Computed values

Compound & Space group & System & Functional & Remark & CBM effective mass [m₀] \\
\hline
Ca$_4$H$_3$F$_5$ & P$\bar{4}$3m, No. 215 & - & r2SCAN & doubtful & 4.19 \\
PbZnSSe & P6$_3$mc, No. 186 & - & LDA & - & 0.75 \\
C6H24Br2N4O2 & P21/c & - & r²SCAN+rVV10 & - & 0.96 \\
CuAgCdSnSTe$_3$ & P1, No. 1 & - & HSE12s & - & 0.10 \\
K8HBr3Cl4 & R-3m & - & r²SCAN+rVV10 & - & 0.68 \\
CaIrF6 & R-3 & - & r2SCAN & - & 14.00 \\
Pb$_4$SnSe$_2$Te$_3$ & R3m, No. 160 & - & r2SCAN & doubtful & 0.15 \\
Cs$_2$SrU$_2$S$_7$ & I4/mmm, No. 139 & - & r²SCAN+rVV10 & - & 7.20 \\
SnGeSi$_2$O$_8$ & P2/m, No. 10 & - & LDA & - & 0.34 \\
C12H17NO4S & P21 & - & r²SCAN+rVV10 & - & 6.40 \\
NaZrVO$_5$ & C2/c, No. 15 & - & r2SCAN & - & 1.50 \\
SrMgAsI & R$\bar{3}$m, No. 166 & - & HSE06+D3(BJ) & - & 0.39 \\
TiMnRhSi & F$\bar{4}$3m, No. 216 & - & r2SCAN & - & 0.56 \\
Bi2FePdO6 & P21/c & - & r²SCAN+U & - & 1.30 \\
CuAlTe2 & Pm & - & r²SCAN+rVV10 & - & 0.49 \\
MgPbP$_2$ & I$\bar{4}$2d, No. 122 & +1.6% uniaxial strain along [001] & r2SCAN & - & 0.10 \\
Ag$_2$BeGeS$_4$ & I$\bar{4}$2m & - & r2SCAN & - & 0.24 \\
MgLi$_2$SiSe$_4$ & I$\bar{4}$2m, No. 121 & - & HISS+SOC & - & 0.26 \\
In2PbI4 & C2/m & - & BEEF-vdW & - & 0.44 \\
LuSeO$_3$F & P$\bar{1}$, No. 2 & -1.5% biaxial strain in the (001) plane & PBEsol & doubtful & 1.85 \\
HgZn4S2Se3 & R3m & - & r²SCAN+rVV10 & - & 0.13 \\
LuSeCl & Pmmn & - & vdW-DF-C09 & doubtful & 1.15 \\
Hf$_3$TiSe$_8$ & P1, No. 1 & - & SCAN & - & 1.01 \\
AgTaO$_2$(SeO$_3$) & Pbcm, No. 57 & - & r2SCAN & - & 1.00 \\